At the r²SCAN level, Sc6C3S2 (C2/m) shows a volume of the conventional unit cell of 357.7 Å³, a number of formula units Z of 2 and a volume per atom of 16.26 Å³.